Simulation summary

U3Rh4Sn13 [Pm-3n] | DFT (r2SCAN) | energy above the ground-state hull: 15 meV/atom | atomisation energy per atom: 4.40 eV/atom | DOS(EF): 0.42 per eV per atom | bare electronic specific heat coefficient γ: 20.0 mJ/(mol K²) | mass density: 9.69 g/cc | E_form (SOC): -0.363 eV/atom
Sn2ZnBa8 [C2/m] | DFT (r2SCAN) | energy above the ground-state hull: 42 meV/atom | atomisation energy per atom: 2.63 eV/atom | DOS(EF): 0.37 per eV per atom | bare electronic specific heat coefficient γ: 9.6 mJ/(mol K²) | mass density: 4.60 g/cc | E_form (SOC): -0.419 eV/atom
CaCu2Sb2 [P4/nmm] | DFT (r2SCAN) | energy above the ground-state hull: 44 meV/atom | atomisation energy per atom: 3.42 eV/atom | DOS(EF): 0.25 per eV per atom | bare electronic specific heat coefficient γ: 2.95 mJ/(mol K²) | mass density: 6.34 g/cc | E_form (SOC): -0.429 eV/atom
NiSc2Ge6 [Cmmm] | r²SCAN, harmonic | first phonon band gap edge ratio from r2SCAN (upper/lower, 1 when there is no gap): 1 | zero-point energy (r2SCAN): 31.1 meV/atom | r2SCAN vibrational entropy at 298 K: 293.4 J/(mol K)
Al3Pd2Co [P-3m1] | DFT (r2SCAN) | mean coefficient of linear thermal expansion at T = 300 K: 11.56 10⁻⁶/K | thermodynamic Grüneisen parameter γth at 300 K: 2.137 | isobaric heat capacity at 300 K: 141.54 J/(mol K) | third-law entropy at 298.15 K: 176.94 J/(mol K)
Sn2Ga6Mg [C2/m] | DFT (r2SCAN) | energy above the ground-state hull: 139 meV/atom | atomisation energy per atom: 2.72 eV/atom | DOS(EF): 0.36 per eV per atom | bare electronic specific heat coefficient γ: 7.65 mJ/(mol K²) | mass density: 6.15 g/cc | E_form (SOC): 0.086 eV/atom
RhWTaTi [F-43m] | DFT (r2SCAN) | energy above the ground-state hull: 72 meV/atom | atomisation energy per atom: 6.90 eV/atom | DOS(EF): 0.31 per eV per atom | bare electronic specific heat coefficient γ: 2.88 mJ/(mol K²) | mass density: 13.6 g/cc | E_form (SOC): -0.379 eV/atom
AlYLi2Ge2 [Pmc21] | DFT (r2SCAN) | energy above the ground-state hull: 0.0 meV/atom | atomisation energy per atom: 3.70 eV/atom | DOS(EF): 0.04 per eV per atom | bare electronic specific heat coefficient γ: 0.60 mJ/(mol K²) | mass density: 3.92 g/cc
CoCuAl3 [R3m], (11-20) surface, 5.5 Å film | PBEsol+DMFT | γel: 25.555 mJ/(mol K²)
Ca2CoGa3 [P63/mmc] | DFT (r2SCAN) | energy above the ground-state hull: 86 meV/atom | atomisation energy per atom: 3.30 eV/atom | DOS(EF): 0.42 per eV per atom | bare electronic specific heat coefficient γ: 6.00 mJ/(mol K²) | mass density: 5.15 g/cc
Fe4P3 [C2/m] | DFT (r2SCAN) | energy above the ground-state hull: 64 meV/atom | atomisation energy per atom: 4.45 eV/atom | DOS(EF): 0.34 per eV per atom | bare electronic specific heat coefficient γ: 5.60 mJ/(mol K²) | mass density: 6.42 g/cc
Ba2AgNiSb2 [P-6m2] | PBEsol+DMFT | γel: 41.286 mJ/(mol K²)